First-principles data

DFT-r2SCAN run on V2Mn3Ga [Cmmm] finished: number of 3d electrons per vanadium atom in filled states = 3.9, V 3d-band center vs. EF (occupied states) = -1.94 eV, number of 3d electrons per manganese atom in filled states = 5.8, Mn 3d-band center vs. EF (occupied states) = -2.60 eV, number of 4s electrons per gallium atom in filled states = 1.2, Ga 4s-band center vs. EF (occupied states) = -7.36 eV
DFT-r2SCAN run on Pb3ZrTi2O9 [Cm, monoclinic] finished: number of 6s electrons per lead atom in filled states = 1.8, centroid of the occupied Pb 6s PDOS (E_VBM = 0) = -5.63 eV, number of 6p electrons per lead atom in filled states = 0.9, centroid of the occupied Pb 6p PDOS (E_VBM = 0) = -3.37 eV, number of 4d electrons per zirconium atom in filled states = 1.8, centroid of the occupied Zr 4d PDOS (E_VBM = 0) = -3.64 eV
DFT-r2SCAN run on YbAgSn [P-6m2, hexagonal] finished: number of 5d electrons per ytterbium atom in filled states = 1.9, Yb 5d-band center vs. EF (occupied states) = -3.29 eV, number of 4f electrons per ytterbium atom in filled states = 13.8, Yb 4f-band center vs. EF (occupied states) = -0.20 eV, number of 4d electrons per silver atom in filled states = 9.8, Ag 4d-band center vs. EF (occupied states) = -5.18 eV
DFT-r2SCAN run on MgNiGa [Imma, orthorhombic] finished: number of 3d electrons per nickel atom in filled states = 9.0, Ni 3d-band center vs. EF (occupied states) = -1.90 eV, number of 4s electrons per gallium atom in filled states = 1.2, Ga 4s-band center vs. EF (occupied states) = -7.33 eV, number of 4p electrons per gallium atom in filled states = 3.0, Ga 4p-band center vs. EF (occupied states) = -3.75 eV